Computed values

DFT-r2SCAN gives scandium tantalate in No. 30 (at 600 K) a κ_ph ∥ a of 4.7 W/m-K, a phonon thermal conductivity along b of 5.0 W/m-K and a κ_L,c of 4.2 W/m-K.
DFT-r2SCAN gives BaRu6O12 in P4/n (at 600 K) (remark: metallic, and in good metals electrons carry most of the heat; the lattice part leaves out scattering by electrons, so may be too high) a κ_L of 3.1 W/m-K, a κ_L (isotopically pure) of 3.1 W/m-K, a lattice thermal conductivity at a grain size of 100 nm of 2.6 W/m-K, a thermal diffusivity α (lattice only) of 0.98 mm²/s, a C_V of 3.15 MJ/(m³ K) and an anharmonic linewidth/frequency (heat-capacity-weighted, %) of 2.1.
DFT-r2SCAN gives Be2SeS in I-42d (at 600 K) a κ_ph ∥ a of 23 W/m-K, a phonon thermal conductivity along b of 23 W/m-K and a κ_L,c of 27 W/m-K.
DFT-r2SCAN gives α-NaAlO2 in R-3m (at 600 K) a κ_L of 10 W/m-K, a κ_L (isotopically pure) of 10 W/m-K, a lattice thermal conductivity at a grain size of 100 nm of 8.9 W/m-K, a thermal diffusivity α (lattice only) of 2.6 mm²/s, a C_V of 4.03 MJ/(m³ K) and an anharmonic linewidth/frequency (heat-capacity-weighted, %) of 2.6.
DFT-r2SCAN gives calcium lanthanum sulfide in No. 122 (at 600 K) a κ_L of 0.95 W/m-K, a κ_L (isotopically pure) of 0.96 W/m-K, a lattice thermal conductivity at a grain size of 100 nm of 0.85 W/m-K, a thermal diffusivity α (lattice only) of 0.55 mm²/s, a C_V of 1.73 MJ/(m³ K) and an anharmonic linewidth/frequency (heat-capacity-weighted, %) of 5.8.
DFT-r2SCAN gives CeZnSbO in No. 129 (at 300 K) a κ_L of 2.4 W/m-K, a κ_L (isotopically pure) of 2.4 W/m-K, a lattice thermal conductivity at a grain size of 100 nm of 1.9 W/m-K, a thermal diffusivity α (lattice only) of 1.3 mm²/s, a C_V of 1.85 MJ/(m³ K) and an anharmonic linewidth/frequency (heat-capacity-weighted, %) of 3.9.
DFT-r2SCAN gives chromium disilicide in No. 70 (at 600 K) a κ_L of 13 W/m-K, a κ_L (isotopically pure) of 13 W/m-K, a lattice thermal conductivity at a grain size of 100 nm of 11 W/m-K, a thermal diffusivity α (lattice only) of 3.9 mm²/s, a C_V of 3.39 MJ/(m³ K) and an anharmonic linewidth/frequency (heat-capacity-weighted, %) of 1.1.
DFT-r2SCAN predicts that barium cadmium pyrophosphate in No. 2 (at 300 K) has a κ_L of 1.2 W/m-K, a κ_L (isotopically pure) of 1.2 W/m-K, a lattice thermal conductivity at a grain size of 100 nm of 1.0 W/m-K, a thermal diffusivity α (lattice only) of 0.56 mm²/s, a C_V of 2.08 MJ/(m³ K) and an anharmonic linewidth/frequency (heat-capacity-weighted, %) of 4.7.
r2SCAN+rVV10 gives BaIn2P2 in No. 11 (at 300 K) a κ_L of 3.1 W/m-K, a κ_L (isotopically pure) of 3.1 W/m-K, a lattice thermal conductivity at a grain size of 100 nm of 2.1 W/m-K, a thermal diffusivity α (lattice only) of 2.2 mm²/s, a C_V of 1.43 MJ/(m³ K) and an anharmonic linewidth/frequency (heat-capacity-weighted, %) of 0.97.
r2SCAN+U predicts that AgNiIrF6 in P-31c (at 600 K) has a κ_L of 1.1 W/m-K, a κ_L (isotopically pure) of 1.1 W/m-K, a lattice thermal conductivity at a grain size of 100 nm of 1.1 W/m-K, a thermal diffusivity α (lattice only) of 0.40 mm²/s, a C_V of 2.79 MJ/(m³ K) and an anharmonic linewidth/frequency (heat-capacity-weighted, %) of 7.3.
r2SCAN+rVV10 predicts that MgInGaTe4 in No. 82 (at 300 K) has a κ_L of 3.4 W/m-K, a κ_L (isotopically pure) of 3.4 W/m-K, a lattice thermal conductivity at a grain size of 100 nm of 2.0 W/m-K, a thermal diffusivity α (lattice only) of 2.8 mm²/s, a C_V of 1.19 MJ/(m³ K) and an anharmonic linewidth/frequency (heat-capacity-weighted, %) of 0.98.
DFT-r2SCAN predicts that CaAl4O7 in C2/c (at 300 K) has a κ_ph ∥ a of 6.0 W/m-K, a phonon thermal conductivity along b of 5.6 W/m-K and a κ_L,c of 8.3 W/m-K.
DFT-r2SCAN predicts that Ca2ZrS4 in No. 55 (at 300 K) has a κ_L of 2.6 W/m-K, a κ_L (isotopically pure) of 2.6 W/m-K, a lattice thermal conductivity at a grain size of 100 nm of 2.0 W/m-K, a thermal diffusivity α (lattice only) of 1.5 mm²/s, a C_V of 1.66 MJ/(m³ K) and an anharmonic linewidth/frequency (heat-capacity-weighted, %) of 4.1.
DFT-r2SCAN predicts that Cs2NaAsO4 in P21/m (at 300 K) has a κ_ph ∥ a of 0.85 W/m-K, a phonon thermal conductivity along b of 0.91 W/m-K and a κ_L,c of 0.76 W/m-K.
DFT-r2SCAN predicts that MgSbAsO6 in No. 163 (at 600 K) has a κ_ph ∥ a of 6.7 W/m-K, a phonon thermal conductivity along b of 6.7 W/m-K and a κ_L,c of 2.9 W/m-K.
r2SCAN+U gives NaVSi2O6 in No. 15 (at 300 K) a κ_ph ∥ a of 7.3 W/m-K, a phonon thermal conductivity along b of 7.2 W/m-K and a κ_L,c of 12 W/m-K.
r2SCAN+rVV10 predicts that MgHg2Te3 in No. 36 (at 300 K) has a κ_L of 0.40 W/m-K, a κ_L (isotopically pure) of 0.41 W/m-K, a lattice thermal conductivity at a grain size of 100 nm of 0.32 W/m-K, a thermal diffusivity α (lattice only) of 0.35 mm²/s, a C_V of 1.17 MJ/(m³ K) and an anharmonic linewidth/frequency (heat-capacity-weighted, %) of 7.6.
r2SCAN+rVV10 predicts that CsRbVS3 in No. 12 (at 300 K) has a κ_ph ∥ a of 0.76 W/m-K, a phonon thermal conductivity along b of 0.96 W/m-K and a κ_L,c of 0.72 W/m-K.
r2SCAN+rVV10 predicts that K3SbSeS3 in No. 161 (at 300 K) has a κ_L of 0.41 W/m-K, a κ_L (isotopically pure) of 0.42 W/m-K, a lattice thermal conductivity at a grain size of 100 nm of 0.40 W/m-K, a thermal diffusivity α (lattice only) of 0.31 mm²/s, a C_V of 1.34 MJ/(m³ K) and an anharmonic linewidth/frequency (heat-capacity-weighted, %) of 6.0.
DFT-r2SCAN predicts that Fe2GeS4 in Pnma (at 300 K) has a κ_ph ∥ a of 1.7 W/m-K, a phonon thermal conductivity along b of 2.4 W/m-K and a κ_L,c of 3.0 W/m-K.
DFT-r2SCAN predicts that Pb2As3O6Br in No. 11 (at 300 K) has a κ_L of 0.76 W/m-K, a κ_L (isotopically pure) of 0.76 W/m-K, a lattice thermal conductivity at a grain size of 100 nm of 0.73 W/m-K, a thermal diffusivity α (lattice only) of 0.43 mm²/s, a C_V of 1.78 MJ/(m³ K) and an anharmonic linewidth/frequency (heat-capacity-weighted, %) of 6.4.
r2SCAN+U predicts that RbCr(SO4)2 in P-3 (at 300 K) has a κ_L of 2.3 W/m-K, a κ_L (isotopically pure) of 2.3 W/m-K, a lattice thermal conductivity at a grain size of 100 nm of 1.9 W/m-K, a thermal diffusivity α (lattice only) of 1.2 mm²/s and a C_V of 1.94 MJ/(m³ K).
DFT-r2SCAN predicts that ScNbNi2Sn2 in No. 160 (at 300 K) has a κ_ph ∥ a of 12 W/m-K, a phonon thermal conductivity along b of 12 W/m-K and a κ_L,c of 10 W/m-K.
DFT-r2SCAN gives TiMnIrSn in No. 216 (at 300 K) a κ_L of 3.6 W/m-K, a κ_L (isotopically pure) of 3.6 W/m-K, a lattice thermal conductivity at a grain size of 100 nm of 2.5 W/m-K, a thermal diffusivity α (lattice only) of 1.5 mm²/s, a C_V of 2.48 MJ/(m³ K) and an anharmonic linewidth/frequency (heat-capacity-weighted, %) of 2.9.
DFT-r2SCAN gives Ir3Sn7 in No. 229 (at 300 K) (remark: metallic, and in good metals electrons carry most of the heat; the lattice part leaves out scattering by electrons, so may be too high) a κ_L of 4.0 W/m-K, a κ_L (isotopically pure) of 4.1 W/m-K, a lattice thermal conductivity at a grain size of 100 nm of 2.7 W/m-K, a thermal diffusivity α (lattice only) of 2.1 mm²/s, a C_V of 1.91 MJ/(m³ K) and an anharmonic linewidth/frequency (heat-capacity-weighted, %) of 1.2.
r2SCAN+rVV10 gives YAgTeSe in No. 35 (at 300 K) a κ_ph ∥ a of 1.0 W/m-K, a phonon thermal conductivity along b of 0.95 W/m-K and a κ_L,c of 0.90 W/m-K.
DFT-r2SCAN gives ZnS in P63mc (at 300 K) a κ_L of 27 W/m-K, a κ_L (isotopically pure) of 30 W/m-K, a lattice thermal conductivity at a grain size of 100 nm of 9.0 W/m-K, a thermal diffusivity α (lattice only) of 14 mm²/s, a C_V of 1.91 MJ/(m³ K) and an anharmonic linewidth/frequency (heat-capacity-weighted, %) of 1.8. In the lab, ZnS (phase not stated) shows a thermal conductivity of 0.27 W/(cm K) (300 K, pulse method).
DFT-r2SCAN predicts that Sr2HfSnO6 in No. 14 (at 300 K) has a κ_L of 4.7 W/m-K, a κ_L (isotopically pure) of 4.7 W/m-K, a lattice thermal conductivity at a grain size of 100 nm of 3.4 W/m-K, a thermal diffusivity α (lattice only) of 1.9 mm²/s, a C_V of 2.50 MJ/(m³ K) and an anharmonic linewidth/frequency (heat-capacity-weighted, %) of 2.4.
DFT-r2SCAN gives Zn3WN4 in No. 121 (at 300 K) a κ_L of 43 W/m-K, a κ_L (isotopically pure) of 48 W/m-K, a lattice thermal conductivity at a grain size of 100 nm of 17 W/m-K, a thermal diffusivity α (lattice only) of 17 mm²/s, a C_V of 2.57 MJ/(m³ K) and an anharmonic linewidth/frequency (heat-capacity-weighted, %) of 0.55.
DFT-r2SCAN gives MgBeS2 in No. 8 (at 300 K) a κ_L of 21 W/m-K, a κ_L (isotopically pure) of 22 W/m-K, a lattice thermal conductivity at a grain size of 100 nm of 12 W/m-K, a thermal diffusivity α (lattice only) of 12 mm²/s, a C_V of 1.85 MJ/(m³ K) and an anharmonic linewidth/frequency (heat-capacity-weighted, %) of 0.74.
DFT-r2SCAN predicts that PtSiS in No. 29 (at 600 K) has a κ_L of 16 W/m-K, a κ_L (isotopically pure) of 16 W/m-K, a lattice thermal conductivity at a grain size of 100 nm of 8.3 W/m-K, a thermal diffusivity α (lattice only) of 6.4 mm²/s, a C_V of 2.43 MJ/(m³ K) and an anharmonic linewidth/frequency (heat-capacity-weighted, %) of 0.55.
DFT-r2SCAN predicts that ScVO4 in Cmcm (at 300 K) has a κ_L of 10 W/m-K, a κ_L (isotopically pure) of 10 W/m-K, a lattice thermal conductivity at a grain size of 100 nm of 7.0 W/m-K, a thermal diffusivity α (lattice only) of 4.4 mm²/s, a C_V of 2.32 MJ/(m³ K) and an anharmonic linewidth/frequency (heat-capacity-weighted, %) of 1.4.